Calculated properties

crystal	symmetry	theory	result
Cl6 Hf1 Pb1	R-3, No. 148	r²SCAN+rVV10	conventional cell volume (hexagonal axes, 24 atoms) 655.0 Å³
ordered Mg0.75Cd0.25F2	Cmcm, No. 63	SevenNet-l3i5 (machine-learned potential)	volume of the unit cell 599.0 Å³; number of atoms in the cell 48; volume per atom 12.48 Å³
Mo1 S6 W1	P4cc, No. 103	rVV10	cell volume V 395.2 Å³; number of formula units Z 2; volume per atom 24.70 Å³
Ni2PdAgIn2	Amm2	MACE-MPA-0 (machine-learned potential)	cell volume 222.3 Å³; number of atoms in the cell 12
Hf6 N1 Zn6	Fd-3m, No. 227	DFT-r2SCAN	volume of the conventional unit cell (Z = 8) 1686 Å³
CsGeI3	R3m	vdW-DF3-opt2	unit cell volume (hexagonal axes) 624.1 Å³; number of atoms in the cell 15
Sc3PTe3	P21/m	r²SCAN+rVV10	unit cell volume (14 atoms) 362.0 Å³; volume per atom 25.86 Å³
HfAgZn2	Fm-3m	DFT-PBEsol	cell volume V (16 atoms) 255.7 Å³
Ta2Te2O11	C2/c	r²SCANh	unit-cell volume 699.0 Å³; number of formula units Z 4
La3 Nb1 O7	Cmcm, No. 63	DFT-r2SCAN	conventional cell volume 658.9 Å³; number of formula units Z 4
Ba4Bi2Se	I4/mmm	DFT-r2SCAN	volume of the conventional unit cell 663.5 Å³; number of formula units Z 2
Al1 In1 Mg1 Se4	I-4, No. 82	DFT-PBEsol	unit-cell volume 373.9 Å³; number of formula units Z 2
NbAlN2	I41/amd	PET-OMat-S (machine-learned potential)	volume of the conventional unit cell 158.8 Å³; number of atoms in the cell 16
Ca1 La1 Pb6	Fm-3m, No. 225	DFT-PBEsol	unit cell volume 925.7 Å³; number of formula units Z 4
Hg1 Pb1 S2	P-4m2, No. 115	vdW-DF-cx	cell volume V 121.0 Å³; number of atoms in the cell 4
B3 Br1 O9 Sr5	C222_1, No. 20	DFT-r2SCAN	unit cell volume 1078 Å³; number of formula units Z 4
As1 Sb1 Te3	C2/m, No. 12	PET-OMAD-S+D3(BJ) (machine-learned potential)	conventional cell volume 553.4 Å³; number of atoms in the cell 20
Pt1 S2 Se2 Zr1	R-3m, No. 166	r²SCAN+D4	unit-cell volume (hexagonal axes, 18 atoms) 418.5 Å³
ZrVSbO7	P42/mmc	r²SCAN+rVV10	volume of the conventional unit cell (Z = 2) 267.0 Å³
Lu4 N2 S2 Se1	C2/m, No. 12	DFT-PBEsol	unit cell volume (Z = 2) 355.4 Å³; volume per atom 19.74 Å³
Be3 Mo2 Si1	P4_332, No. 212	DFT-r2SCAN	volume of the conventional unit cell (Z = 4) 261.4 Å³
O4 Si1 Sr2	I4/mmm, No. 139	DFT-PBEsol	volume of the conventional unit cell (14 atoms) 166.2 Å³
Br1 Cs2 I5 Si1	I4mm, No. 107	PET-OMAD-S (machine-learned potential)	cell volume V 701.3 Å³; number of formula units Z 2
Sc(SH)S	I41md	HSEsol	cell volume (Z = 8) 611.8 Å³
As1 Sb1	R3m, No. 160	DFT-PBEsol	cell volume V (hexagonal axes) 149.1 Å³; number of atoms in the cell 6
Tl2VF7	Fd-3m	DFT-r2SCAN	volume of the unit cell 1512 Å³; number of formula units Z 8
Bi1 Mg1 Ni1	Pnma, No. 62	DFT-r2SCAN	unit-cell volume (12 atoms) 238.3 Å³
Rb2SeBr3Cl3	R-3m	PBE+D3(BJ)	volume of the conventional unit cell (hexagonal axes, 54 atoms) 1646 Å³; volume per atom 30.48 Å³
B5 N4 P1	I-4, No. 82	DFT-PBEsol	cell volume V 138.6 Å³; number of atoms in the cell 20; volume per atom 6.928 Å³
Gd3 Se2 Te2	C2/m, No. 12	r²SCAN+rVV10	cell volume V 432.5 Å³; number of atoms in the cell 14
SnTe2	R-3m	r²SCAN+rVV10	unit-cell volume (hexagonal axes) 565.2 Å³; number of formula units Z 6; volume per atom 31.40 Å³
Ag6 Ga1 Zn1	P4/mmm, No. 123	PET-MAD-S 1.6 (machine-learned potential)	unit cell volume 134.2 Å³; number of atoms in the cell 8